Calculations on Al4As3Sb [P3m1] with DFT (PBEsol) yield a unit cell volume of 195.5 Å³ and a number of formula units Z of 1. With r2SCAN meta-GGA, we obtain for GaPtRa2 [R3m] a conventional cell volume (hexagonal axes) of 489.0 Å³ and a number of atoms in the cell of 12. Calculations on wolframite-type MgWO4 [P2/c] with r2SCAN meta-GGA yield a conventional cell volume (Z = 2) of 131.2 Å³ and a volume per atom of 10.93 Å³. Calculations on LiBrI6 [R-3m] with DFT (PBEsol) yield a unit cell volume (hexagonal axes, Z = 3) of 1052 Å³ and a volume per atom of 43.83 Å³. With DFT (PBE), we obtain for GeSi2 [P-3m1] a volume of the unit cell (Z = 2) of 129.3 Å³. With r2SCAN meta-GGA, we obtain for Np3Ba4KO12 [Im-3m] a cell volume V of 693.6 Å³, a number of formula units Z of 2 and a volume per atom of 17.34 Å³. Calculations on perite (BiPbO2Cl) with HSE06+D3 yield a unit cell volume of 374.8 Å³ and a number of formula units Z of 4. With DFT-LDA, we obtain for ordered Si0.5Ge0.5 [Pmma] a unit cell volume (4 atoms) of 83.73 Å³. With DFT (PBEsol), we obtain for AlRu3YAs [P-6m2] a conventional cell volume of 99.01 Å³ and a number of formula units Z of 1. With r2SCAN meta-GGA, we obtain for Fe5Mn [F-43m] a volume of the unit cell of 293.3 Å³, a number of formula units Z of 4 and a volume per atom of 12.22 Å³. With r2SCAN meta-GGA, we obtain for V2NbS [Cmcm] a unit cell volume of 218.7 Å³ and a number of atoms in the cell of 16. With DFT (PBEsol), we obtain for ordered Sc0.75In0.25N [C2/m] a cell volume (16 atoms) of 183.8 Å³.